Simulation summary

We ran r2SCAN+rVV10 on KMgI2Cl (space group P21/m) and found that its quadrupole coupling size (Mg) is 5.40 MHz, its highest NQR line (Mg) is 1.60 MHz, its field gradient Vzz (Cl) is 6.30 ×10²¹ V/m², its field gradient's asymmetry (Cl) is 0.16, its quadrupole coupling size (Cl) is 12.4 MHz and its highest NQR line (Cl) is 6.25 MHz.

When LaPdNiP₂ (space group I-4m2) is calculated with PBEsol, the resistivity at 300 K is 27.1 μΩ cm.

We ran r2SCAN+rVV10 on trigonal SrGe₂ (11-22) and found that its surface energy is 0.76 J/m2.

When UVSe₃ (space group Pnma) (300 K) is calculated with r2SCAN, the lattice thermal conductivity (a) is 2.4 W/(m K), the lattice thermal conductivity (b) is 1.8 W/(m K) and the lattice thermal conductivity (c) is 1.5 W/(m K).

When Ba2Au7Sn (space group P-4m2) is calculated with r2SCAN, the calculated band gap with spin-orbit coupling is 0.00 eV.

When Nb₄InGaB₂ (space group P-6m2) is calculated with r2SCAN, the quadrupole coupling size (Ga) is 57.1 MHz, the highest NQR line (Ga) is 28.5 MHz and the field gradient Vzz (B) is 0.03 ×10²¹ V/m².

When MgIn₄SnS₈ (space group R3m) is calculated with r2SCAN, the rms displacement at 298 K (Mg, c) is 0.118 Å, the rms displacement at 298 K (Mg, perpendicular to c) is 0.108 Å, the rms displacement at 298 K (In, c) is 0.129 Å, the rms displacement at 298 K (In, perpendicular to c) is 0.107 Å, the rms displacement at 298 K (Sn, c) is 0.105 Å and the rms displacement at 298 K (Sn, perpendicular to c) is 0.133 Å.

When the point defect As_Al in B8 AlP (1-in-18 replacement) is calculated with PBEsol, the substitution energy is 1.47 eV.

When C₁₅H₂₀N₂O₃ (space group Cc) is calculated with r2SCAN+rVV10, the electron mass (normal to the ab plane) is 3.6 m_e and the electron mass (along a) is 22 m_e.

We ran r2SCAN on In₂Te₂Se (space group I4₁md) and found that its powder d is 10.9 pm/V, its largest d with pump and harmonic polarised alike is 15.6 pm/V and its Miller ratio is 0.087 pm/V.

When HfWTiN₃ (space group P-3m1) (at the lattice parameters of HfZrTiN₃) is calculated with r2SCAN, the density of states within about 0.4 eV of the Fermi level is 0.494 states/eV per atom.

When TiTaAuC (space group R3m) is calculated with r2SCAN, the mean Bader charge (Ti) is 1.54 e, the mean Bader charge (Ta) is 1.59 e, the mean Bader charge (Au) is -1.06 e and the mean Bader charge (C) is -2.07 e.

When Pm-3m PrMg(111) on P-3m1 SrMg2Bi2(0001) is calculated with r2SCAN+rVV10, the shortest distance across is 2.94 Å and the interface dipole is -0.693 eV.

When Al₄N₂AsBi (space group P3m1) (at 10 gigapascals) is calculated with r2SCAN, the lattice constant a is 3.151 Å, the lattice constant c is 14.18 Å, the density is 5.716 g/cm³, the mean distance to the nearest neighbour is 2.114 Å and the mean distance from the Bi site to its 10 nearest neighbours is 3.149 Å.

When Nb₂MoO₈ (space group Cmm2) ((001) biaxial strain, ε = +1%) is calculated with WC (remark: doubtful), the electron effective mass is 2.13 m_e.

We ran r2SCAN with HSE06 band edges on V₂C/GaSb (001) (remark: this method failed its lab check) and found that its electron barrier is 0.50 eV and its hole barrier is 0.04 eV.